Computed values

We ran PBEsol, with the gap widened to HSE06's on NaK<sub>2</sub>As (P6<sub>3</sub>/mmc) and found that its optical dielectric constant ε<sub>∞</sub> with the gap opened to match HSE06 is 7.1 and its static dielectric constant with the band gap corrected to the HSE06 value is 12.1.